First-principles data

Within HSE06 hybrid DFT, Ba2MgS2Cl2 [I4/mmm] is found to have a calculated band gap of 3.53 eV.
Within r2SCAN meta-GGA, PdNi2Ga [P4/mmm, no. 123] (biaxially strained by -0.8% in the (110) plane) is found to have a mean atomic volume of 12.2 Å3/atom.
Within r2SCAN+rVV10, C10H12MnO4P [P-1, no. 2] is found to have a formation energy of -0.37 eV/atom.
Within r2SCAN meta-GGA, CaCu3S3 [R-3, no. 148] is found to have a 400–700 nm absorption cross section per volume of a sphere in water in the small-particle limit of 2.7 μm²/μm³ and a 700–1350 nm absorption cross section per volume of a sphere in water in the small-particle limit of 17 μm²/μm³.
Within r2SCAN+rVV10, ZrTiS6 [Pm, no. 6] (T = 600 K) is found to have a median speed of heat-carrying phonons along the highest-κ direction of 2.7 km s⁻¹ and a median phonon lifetime (heat-carrying modes, κ_max direction) of 4.2 ps.
Within r2SCAN+rVV10, Pb2Bi2Te5 [P-3m1, no. 164] is found to have a mean Pb on-site force constant of 73 N/m, a mean Bi on-site force constant of 64 N/m and a mean Te on-site force constant of 67 N/m.
Within r2SCAN shifted to the HSE06 gap, Ba2CaUO6 [C2/m, no. 12] is found to have a static refractive index n(0) of 1.95, an optical dielectric constant of 3.79, a n(589 nm) of 1.98, a birefringence in the long-wavelength limit of 0.021, a Δn(589 nm) of 0.022 and a V-number of 36.
NiPd9Zn2 [P4/mmm, no. 123] was studied in r2SCAN meta-GGA, where its Ni 3d partial density of states at the Fermi level per eV per Ni atom equals 1.68, its Pd 4d partial density of states at the Fermi level per eV per Pd atom equals 1.06 and its Zn 3d partial density of states at the Fermi level per eV per Zn atom equals 0.009.